Calculated properties

| crystal | symmetry | functional | calculated bandgap [eV] |
|---|---|---|---|
| Nb-Ga compound NbGa₂ | P6/mmm | PBE | 0.00 |
| CaB2S4 | I-4 | HSE06 | 4.43 |
| Sc6FeCo | Amm2 | PBEsol | 0.00 |
| mercury fluoride (Hg₄F₉) | R3̄m | HSE06 | 2.10 |